Calculated properties

* chalcopyrite ZnSiAs2, Zn-site Cr (Cr_Zn): HSE06 (+/0) donor level above the valence band 0.12 eV, (+/0) donor level below the conduction band 1.65 eV, (0/-) acceptor level above the valence band 1.15 eV, (0/-) acceptor level below the conduction band 0.62 eV